Computed values

Crystal; Symmetry; Case; Theory; Result
Rh6AlHf2Sc3; Immm, orthorhombic; (010)-plane biaxial strain: -3.6%; r2SCAN+SOC; "DOS near E_F (about ±0.4 eV) 0.438 states/eV per atom; strain energy E_s 5.052 meV/atom; avg. in-plane stress (+ = tension) -2.928 GPa"
Ca3Sn2O7; Cmc21; (010) surface, ending in 4 O over 3 O, from the bulk band edges; r2SCAN meta-GGA; E_vac − E_CBM 2.99 eV